Simulation summary

DFT-r2SCAN gives La2CuAu3Ga4 (P-4m2) an Im ε_inter at ħω = 3 eV of 8.0 and an Im ε_inter at ħω = 5 eV of 8.0.
r2SCAN+SOC predicts that spinel cadmium indium selenide (Fd3̄m) has an energy separation of the spin-split valence bands of 0.00 meV, a linear-in-k valence-band spin-splitting parameter of 0.00 eV Å, a SOC-induced conduction-band spin splitting of 0.00 meV and a conduction band spin splitting parameter α_c of 0.00 eV Å.
r2SCAN+rVV10 gives Cl7 Sc3 Te1 (P3m1) a conduction-band effective mass of 2.20 m_0.
r2SCAN+SOC predicts that holes in ZnIn2SeS3 (P1) has a max. power factor/τ (T = 300 K) of 11 ×10¹⁰ W/(m K² s), a max. power factor/τ (T = 600 K) of 38 ×10¹⁰ W/(m K² s) and a max. power factor/τ (T = 900 K) of 62 ×10¹⁰ W/(m K² s).
DFT-r2SCAN gives Al1 Cu4 Ga1 La2 (P3̄m1) a hyperbolic window width of 0.00 eV and an average interband dielectric loss factor ε″ over the 800–2500 nm band of 35.
DFT-r2SCAN gives Ca1 Se4 Sn1 Sr2 (P2/m) an average nearest-neighbor distance around Se (CN = 6) of 3.074 Å.
DFT-HSE06 gives C incorporated on the S sublattice neighboring Se incorporated on the S sublattice in 2H-molybdenum(IV) sulfide (P6₃/mmc) a spin magnetic moment in the 0 charge state of 0 μB.
DFT-r2SCAN predicts that Sc3Cu3Ga8 (Immm) has an Im ε_inter at ħω = 3 eV of 21 and an Im ε_inter at ħω = 5 eV of 9.3.
r2SCAN with HSE06 band edges gives a native Cd interstitial in NaCl-type cadmium(II) sulfide (in the growth that favours it most) (remark: further charges may be stable) a formation energy (charge +2, Fermi level at VBM) of -0.72 eV, a formation energy (charge +1, Fermi level at VBM) of 0.50 eV and a formation energy (charge 0, Fermi level at VBM) of 1.74 eV.
r2SCAN+rVV10 predicts that Ca1 Cd2 P2 (P3̄m1) has a K_0 of 65 GPa.
r2SCAN+rVV10 gives NdCd (110) [Pm3̄m] grown on SrTa₂O₆ (001) [Pnma] a smallest cross-interface atomic separation of 2.41 Å and an interface dipole Δ of 0.39 eV.
DFT-r2SCAN gives the (100) surface of Mn2RuSi (F-43m) (ending in MnSi over MnRu) a work function of 3.62 eV.
DFT-r2SCAN gives LaMgZn2 (Fm-3m) a Drude plasma energy ħΩ_p of 5.07 eV, a √⟨v_F²⟩ of 7.43 ×10⁵ m/s and an interconnect figure of merit ρλ of 14.3 ×10⁻¹⁶ Ω m².
DFT-PBEsol predicts that Ba2 Bi1 K2 Sb1 (P4̄m2) (-1.5% biaxial strain in the (100) plane) (remark: doubtful) has an orientationally averaged electronic relative permittivity ε_r,∞ of 6.558 and a polarization-averaged long-wavelength refractive index of 2.561.
DFT-PBEsol predicts that C3 N3 Ta2 V4 (P3m1) has a frequency of the lowest Γ-point optical mode (negative values denote imaginary frequencies) of 65.36 cm⁻¹, a phonon-limited basal-plane resistivity at room temperature of 41.34 μΩ-cm, a ρ_ph(300 K) along c of 78.16 μΩ-cm, an electron-phonon mass enhancement parameter λ of 0.629 and an electron MFP at room temperature of 2.556 nm.
r2SCAN+rVV10 predicts that LaPoCl (P4/nmm) has an average volume of lanthanum atoms by Bader partitioning of 22.2 Å³, an average volume of polonium atoms by Bader partitioning of 42.5 Å³ and an average volume of chlorine atoms by Bader partitioning of 24.2 Å³.
r2SCAN+rVV10 gives PbPdO2 (Imma) a net magnetic moment μ of 0.00 Bohr magnetons per atom.
r2SCAN+rVV10 predicts that C₉H₁₁Cu₂N₁₅ (P1̄) has an average volume per atom of 10.4 Å3/atom.
r2SCAN+rVV10 shifted to the HSE06 gap predicts that K2 Pb2 S2 Te1 (C2/m) has a long-wavelength limit of the optical refractive index n_∞ of 2.56, an ε_inf of 6.54, a n at 589 nm of 3.35, a long-wavelength birefringence of 0.790, a birefringence (λ = 589 nm) of 2.152 and a direct-transition absorption onset at α = 1 × 10⁴ cm⁻¹ of 1.91 eV.
DFT-PBEsol gives PtS-type platinous oxide a K_0 of 213 GPa.
DFT-r2SCAN predicts that Ba1 Cs1 O3 Pd1 (C2/m) has a net magnetic moment μ of 0.00 Bohr magnetons per atom.
DD-r2SCANH with spin-orbit coupling predicts that ReBeCN (P63mc) has a DD-r2SCANH minimum direct gap minus fundamental gap of 1.60 eV.
DFT-r2SCAN predicts that a-La₀.₈Sr₀.₂O₁.₄/GaN (remark: a learned potential made the glass) has a density of the insulating layer of 5.525 g/cm^3 and a gate dielectric optical permittivity ε_opt of 3.875.
r2SCAN+rVV10 shifted to the HSE06 gap gives Ge2 Na4 Pb1 Se6 (C2) a long-wavelength limit of the optical refractive index n_∞ of 2.51, an ε_inf of 6.29, a n at 589 nm of 2.77, a long-wavelength birefringence of 0.122, a birefringence (λ = 589 nm) of 0.056 and a direct-transition absorption onset at α = 1 × 10⁴ cm⁻¹ of 2.30 eV.
DFT-r2SCAN predicts that β-LaYbS₃ has a Re(ε) at 633 nm of 6.5 and an imaginary dielectric function ε_2(633 nm) of 0.87.
r2SCAN with HSE06 band edges gives a W monovacancy in N3 W1 Y1 (C2/c) (remark: further charges may be stable) a (2-/-) double acceptor level above the valence band of 2.83 eV, a (2-/-) double acceptor level below the conduction band of 0.54 eV, a (3-/2-) triple acceptor level above the valence band of 3.34 eV and a (3-/2-) triple acceptor level below the conduction band of 0.04 eV.
HSE06+SOC predicts that holes in NaBeAs (P63/mmc) has a max. power factor/τ (T = 300 K) of 8.9 ×10¹⁰ W/(m K² s), a max. power factor/τ (T = 600 K) of 32 ×10¹⁰ W/(m K² s) and a max. power factor/τ (T = 900 K) of 69 ×10¹⁰ W/(m K² s).
DFT-r2SCAN gives NASICON-type KZr₂(AsO₄)₃ an α_e of 7.80, a Fröhlich polaron coupling constant for holes of 5.58 and a ⟨ħω_LO⟩ of 65 meV.
LAK predicts that Au2 Bi2 Sn1 (P3m1) has an electronic DOS in a window of about ±0.2 eV centered on the Fermi energy of 0.494 states/eV per atom.
DFT-r2SCAN predicts that Mg2 Pt1 Zn3 (R3̄m) has an elastic constant C11 of 169 GPa, an elastic constant C12 of 59.1 GPa, an elastic constant C13 of 66.1 GPa, an elastic constant C33 of 226 GPa, an elastic constant C44 of 69.0 GPa and an elastic constant C14 of 13.1 GPa.
DFT-r2SCAN predicts that As2 Eu1 Ni1 (Cmcm) has a main component V_zz of the EFG tensor at Eu of 3.27 ×10²¹ V/m², an asymmetry parameter η of the Eu EFG tensor of 0.38, a magnitude of the Eu quadrupole coupling constant of 71.3 MHz, a highest-frequency Eu NQR line of 20.8 MHz, a main component V_zz of the EFG tensor at Ni of 2.01 ×10²¹ V/m² and an asymmetry parameter η of the Ni EFG tensor of 0.43.
DFT-r2SCAN gives In3 Ti1 Zr4 (I4/mmm) a Drude plasma energy ħΩ_p of 2.24 eV, a √⟨v_F²⟩ of 2.26 ×10⁵ m/s, an interconnect figure of merit ρλ of 24.1 ×10⁻¹⁶ Ω m², an ω_p,min of 1.65 eV, a largest principal plasma frequency of 2.49 eV and a ρλ product along the best axis of 20.2 ×10⁻¹⁶ Ω m².